First-principles data

According to DFT (r2SCAN), Sr<sub>2</sub>MgS<sub>3</sub> [Pnma] has a Fröhlich coupling constant α for electrons of 1.99, a polaron binding energy for electrons of 70 meV, an electron polaron mass of 0.72 mₑ, a hole polaron coupling constant (Froehlich alpha) of 2.78, a h⁺ polaron binding energy of 100 meV and a h⁺ polaron eff. mass of 1.9 mₑ.

At the r2SCAN+rVV10 level, NpSeI [Pmmn] shows an electron effective mass along the a axis of 1.5 mₑ, an effective electron mass in the b direction of 2.9 mₑ and an effective electron mass in the c direction of 33 mₑ.

According to r2SCAN+rVV10, Na2Pb(OH)6 [R-3] has a V<sub>zz</sub>(Na) of 0.30 ×10²¹ V/m², an electric field gradient asymmetry η at the sodium nucleus of 0.00, a Na quadrupolar coupling constant C<sub>Q</sub> (absolute value) of 0.763 MHz, a maximum sodium nuclear quadrupole resonance (NQR) frequency of 0.382 MHz, a V<sub>zz</sub>(Pb) of 2.26 ×10²¹ V/m² and an electric field gradient asymmetry η at the lead nucleus of 0.00.

At the r2SCAN with HSE06 band edges level, Ga-site Mg (Mg<sub>Ga</sub>) in ordered In<sub>0.25</sub>Ga<sub>1.75</sub>O<sub>3</sub> [P-1] (crystallographic site 2i, (x, y, z) = (0.28, 0.04, 0.04)) (remark: further charges may be stable) shows a ZPL of the conduction-band-to-defect transition (initial charge state 0) of 2.60 eV, a Franck–Condon relaxation energy on electron trapping by the 0 charge state of 1.11 eV, a mean phonon energy ħω for electron capture at q = 0 of 59 meV, a S (Huang–Rhys, lower bound) for e⁻ capture at q = 0 of 18.9, a classical NMP barrier (e⁻ capture, initial charge state 0) of 0.50 eV and an emission peak energy for radiative electron capture in charge state 0 of 1.49 eV.

At the DFT (r2SCAN) level, the (100) surface of Cu3TaSe2S2 [F-43m] shows a surface IP of 4.78 eV.

At the mBEEF level, CrNiGe [P63/mmc] (remark: not the ground state; doubtful) shows an atomic volume of 12.7 Å³ per atom.

At the hybrid DFT (HSE06) level, Mg on Al's site next to Ti on Al's site in α-Al2O3 [R-3c] shows a total magnetic moment in charge state +1 of 1 Bohr magnetons, a total magnetic moment in charge state 0 of 0 Bohr magnetons, a total magnetic moment in charge state -1 of 1 Bohr magnetons and a total magnetic moment in charge state -2 of 2 Bohr magnetons.

According to DFT (r2SCAN), Ra<sub>2</sub>AcTaO<sub>6</sub> [C2/m] has an occupation n_2p per O atom of 5.1 and an O 2p-band center vs. VBM (occupied states) of -1.55 eV.